Crystal & Space group & Method & Result \\
\hline
TiF3 & No. 88 & r²SCAN+U & cell volume (32 atoms) 603.8 Å³ \\
BaNiGa4 & Pmma & r²SCAN & cell volume 244.4 Å³; number of atoms in the cell 12; volume per atom 20.37 Å³ \\
LiTaO3 & Pm-3m & GGA-PBEsol & cell volume (Z = 1) 60.61 Å³ \\
HfFe2BaO6 & No. 123 & SevenNet-l3i5 (machine-learned potential) & cell volume 120.0 Å³; number of atoms in the cell 10 \\
Cs8Sn7PoI8O48 & P3 & r²SCANh & cell volume 1328 Å³; number of atoms in the cell 72 \\
C3N2Cl2O2 & No. 164 & r²SCAN+D4 & cell volume 164.5 Å³; number of atoms in the cell 9 \\
InAl2 & No. 59 & mBEEF & cell volume 117.7 Å³; number of atoms in the cell 6 \\
Fe2P2O7 & P21/c & SevenNet-0 (machine-learned potential) & cell volume (Z = 2) 251.5 Å³; volume per atom 11.43 Å³ \\
TaRhAgCu & F-43m & HSE & cell volume (Z = 4) 242.3 Å³ \\
C9H4N3OSTl & No. 14 & r²SCAN+rVV10 & cell volume (Z = 4) 950.8 Å³ \\
WZr2HfN4 & No. 10 & PET-OMat-S (machine-learned potential) & cell volume (8 atoms) 91.82 Å³ \\
VMnMg30O32 & No. 123 & r²SCAN+U & cell volume (64 atoms) 600.3 Å³; volume per atom 9.380 Å³ \\
Pb3Ge8Si3 & No. 8 & GGA-PBE & cell volume 740.2 Å³; number of formula units Z 2 \\
SrAl2O4 & Pnma & GGA-PBEsol & cell volume (28 atoms) 283.2 Å³ \\
LiTi & No. 221 & GGA-PBEsol & cell volume (Z = 1) 30.93 Å³ \\
CdHg3SSeTe2 & Amm2 & Stillinger-Weber (force field) & cell volume 479.4 Å³; number of formula units Z 2 \\
TiNAt & No. 59 & PET-MAD-S 1.6+D3(BJ) (machine-learned potential) & cell volume 127.8 Å³; number of formula units Z 2 \\
Bi3Ti4O2 & No. 123 & r²SCAN & cell volume 198.3 Å³; number of atoms in the cell 9; volume per atom 22.03 Å³ \\
NiFe3Cr2P6O24 & No. 1 & r²SCAN+U & cell volume (36 atoms) 419.8 Å³ \\
PbCdPAs & No. 160 & LDA & cell volume (hexagonal axes) 323.6 Å³; number of formula units Z 3 \\
In2Rh3Mg & No. 65 & r²SCAN & cell volume (Z = 4) 382.0 Å³ \\
Ga5ZnTi2 & No. 65 & PET-MAD-S 1.6 (machine-learned potential) & cell volume 245.9 Å³; number of atoms in the cell 16 \\
Zr8PtFe7F48 & No. 12 & r²SCAN+U & cell volume (Z = 2) 2051 Å³ \\
In2Pb3O6 & No. 139 & GGA-PBEsol & cell volume 348.9 Å³; number of atoms in the cell 22 \\